DFT results

Q: What does HSE06 give for C17H16N2O (P1)?
A: The computed band-gap energy is 4.86 eV.

Task: estimate the r2SCAN with HSE06 band edges result for a zirconium substitutional on yttrium in yttrium scandate (P63cm) (Wyckoff position 2a at (0, 0, 0), chemical potentials most favourable to the defect) (remark: further charges may be stable).
Answer: formation energy at the VBM for charge state +1 -4.06 eV

Task: estimate the r2SCAN result for Ga3PtRhSc3Ge (P-6).
Answer: absorption cross section per unit volume of a small sphere in water from 400 to 700 nm 13 μm²/μm³ and absorption cross section per unit volume of a small sphere in water from 700 to 1350 nm 4.5 μm²/μm³

Q: What does PBEsol give for CuAuCaSi2 (I-4m2)?
A: The enthalpy of formation is -0.50 eV atom⁻¹.

Task: estimate the PBEsol result for InAgSr (Imm2).
Answer: bulk modulus B 47 GPa

Task: estimate the r2SCAN result for d-type potassium copper fluoride.
Answer: shear modulus μ 32.1 GPa, Young's modulus 82.3 GPa, Poisson's ratio ν 0.28, crystal density 4.00 g/cm³, inverse volume compressibility 60.6 GPa and universal anisotropy index (5G_V/G_R + K_V/K_R − 6) 0.24

Q: What does HSE06 give for LaLi3Sb2 (P-3m1) (fixed Li3LaBi2 cell)?
A: The lowest q = 0 optical phonon frequency ν_opt (minus sign if imaginary) is 81.83 1/cm.

Task: estimate the r2SCAN+rVV10 result for glassy In13Ge10Te16Se61 (remark: a learned potential made the glass).
Answer: harmonic lattice specific heat C_V at 500 K 0.270 J/g·K and harmonic lattice specific heat C_V at 600 K 0.272 J/g·K

Task: estimate the PBE0 result for the zirconium-fluorine pair (Zr_In–F_i) in bixbyite indium oxide.
Answer: (+/0) charge transition level above the VBM 1.08 eV

Q: What does r2SCAN give for MgLuLa2Si2O9F (P1)?
A: The crystal density is 5.47 g/cm³, the decomposition energy ΔE_d (compound minus competing phases) is 46 meV per atom and the cohesive energy of the solid is 6.62 eV atom⁻¹.

Task: estimate the HSEsol result for Ag4PbMg7Ga4Se16 (P1).
Answer: computed smallest valence-to-conduction band separation at the same k-point 2.19 eV, bandgap calculated with spin–orbit coupling (SOC) 1.57 eV, crystal density 4.76 g/cm³ and decomposition energy ΔE_d (compound minus competing phases) 51 meV per atom

Task: estimate the r2SCAN result for ordered Nb2CSi0.5Sn0.5 (P-6m2).
Answer: enthalpy of formation -0.57 eV atom⁻¹

Q: What does r2SCAN give for Mg4RhZn3 (P4/mmm)?
A: The avg. Bader vol. (Mg) is 5.9 Å³, the avg. Bader vol. (Rh) is 31.4 Å³ and the avg. Bader vol. (Zn) is 25.3 Å³.

Task: estimate the r2SCAN result for RuPbF6 (P-1).
Answer: shear modulus μ 11 GPa and Young's modulus 30 GPa

Q: What does r2SCAN+U give for Cu4O3 (I41/amd)?
A: The enthalpy of formation is -0.71 eV atom⁻¹.

Q: What does HSE06 with spin–orbit coupling give for In2BiTe4 (P4/nnc)?
A: The n_i at 600 K is 3.7e+15 cm^-3 and the n_i at 900 K is 2.8e+17 cm^-3.

Task: estimate the r2SCAN result for Tl4Pt2Er5 (Pbam).
Answer: crystal density 12.86 g/cm³, decomposition energy ΔE_d (compound minus competing phases) -10 meV per atom and DOS at E_F 0.50 per eV per atom

Task: estimate the r2SCAN result for Zr4Sr4O11 (Pm) (300 K).
Answer: cutoff frequency for 50% of the phonon heat transport in 100 nm grains 76 1/cm and cutoff frequency for 90% of the phonon heat transport in 100 nm grains 387 1/cm

Task: estimate the r2SCAN result for AgGdO3 (Pbcm).
Answer: crystal density 7.64 g/cm³, decomposition energy ΔE_d (compound minus competing phases) 16 meV per atom and cohesive energy of the solid 5.03 eV atom⁻¹

Task: estimate the HSE06 result for Al4SnSb2Te (I-4).
Answer: computed band-gap energy 1.45 eV

Task: estimate the r2SCAN+rVV10 result for AlAuSe2 (Ibam) (600 K).
Answer: median free path of the heat carriers 11 nm, median speed of heat-carrying phonons 1.6 km s⁻¹ and τ_median of heat-conducting phonons 10 ps

Task: estimate the HSE06 result for MgSr2O2I2 (C2/m) (+2% (001) biaxial strain).
Answer: unit-cell edge length a 12.37 Å, cell length b 4.227 Å, lattice constant c 8.208 Å, crystal density 4.475 g/cm³, average nearest-neighbor distance 2.433 Å and shortest bond length from Mg to its first coordination sphere 1.919 Å

Task: estimate the r2SCAN result for RuFeV (P-3m1).
Answer: optical reflectivity R at 450 nm 59 %, optical reflectivity R at 550 nm 59 %, optical reflectivity R at 633 nm 57 % and optical reflectivity R at 650 nm 57 %

Q: What does r2SCAN+U give for MoBiF6 (R-3)?
A: The first-order pressure coefficient of the electronic gap is -47.3 meV/GPa, the computed V(dE_g/dV) is 0.60 eV, the computed volume deformation potential of the minimum direct band gap is -0.04 eV, the log-log slope of magnetic moment versus volume is 0.00 and the inverse volume compressibility is 12.6 GPa.